Calculated properties

Formula	Symmetry	Functional	Result
low-temperature 2H-BaMnO3	-	r²SCAN+U	spontaneous polarization Ps 2.9 μC/cm2; upper bound on the polarization switching barrier 0.1 meV per atom; upper bound to the double-well depth of the polar distortion 0.1 meV per atom; total-energy difference E(nonpolar reference) − E(polar) 0.1 meV per atom
ScAlN2	Pmc21	r2SCAN	spontaneous polarization Ps 92.4 μC/cm2; upper bound on the polarization switching barrier 17.5 meV per atom; upper bound to the double-well depth of the polar distortion 17.5 meV per atom; intrinsic coercive field Ec (upper bound) 6.6 MV/cm; total-energy difference E(nonpolar reference) − E(polar) 17.5 meV per atom
Ca4GeS5	#79	r2SCAN	spontaneous polarization Ps 13.2 μC/cm2; upper bound on the polarization switching barrier 11.8 meV per atom; upper bound to the double-well depth of the polar distortion 11.8 meV per atom; intrinsic coercive field Ec (upper bound) 10.3 MV/cm; total-energy difference E(nonpolar reference) − E(polar) 11.8 meV per atom
K2CoP4O12	#9	r²SCAN+U	spontaneous polarization Ps 2.7 μC/cm2; upper bound on the polarization switching barrier 13.3 meV per atom
CeHf7O16	P1	r2SCAN	spontaneous polarization Ps 46.8 μC/cm2; upper bound on the polarization switching barrier 53.9 meV per atom; upper bound to the double-well depth of the polar distortion 49.4 meV per atom; intrinsic coercive field Ec (upper bound) 67.5 MV/cm; total-energy difference E(nonpolar reference) − E(polar) 49.4 meV per atom
Ca2BiSbO6	#146	r2SCAN	spontaneous polarization Ps 60.2 μC/cm2; upper bound on the polarization switching barrier 31.9 meV per atom; upper bound to the double-well depth of the polar distortion 13.2 meV per atom; intrinsic coercive field Ec (upper bound) 20.4 MV/cm; total-energy difference E(nonpolar reference) − E(polar) 13.2 meV per atom
Sr2YGaCr2O7	Ima2	r²SCAN+U	spontaneous polarization Ps 25.3 μC/cm2; upper bound on the polarization switching barrier 47.9 meV per atom; upper bound to the double-well depth of the polar distortion 47.9 meV per atom; intrinsic coercive field Ec (upper bound) 35.6 MV/cm; total-energy difference E(nonpolar reference) − E(polar) 47.9 meV per atom
HgBeSe2	Pna21	r2SCAN	spontaneous polarization Ps 59.9 μC/cm2; upper bound on the polarization switching barrier 189 meV per atom; upper bound to the double-well depth of the polar distortion 189 meV per atom; intrinsic coercive field Ec (upper bound) 28.8 MV/cm; total-energy difference E(nonpolar reference) − E(polar) 189 meV per atom
Cd4Se3S	Pmn21	r²SCAN+rVV10	spontaneous polarization Ps 49.9 μC/cm2; upper bound on the polarization switching barrier 84.1 meV per atom; upper bound to the double-well depth of the polar distortion 84.1 meV per atom; intrinsic coercive field Ec (upper bound) 23.6 MV/cm; total-energy difference E(nonpolar reference) − E(polar) 84.1 meV per atom